Computed values

compound  symmetry  method  unit cell volume [Å³]  number of atoms in the cell  volume per atom [Å³]
orthorhombic Hf₄Fe₃Co  Pmmm  SevenNet-l3i5 (machine-learned potential)  123.8  8  15.47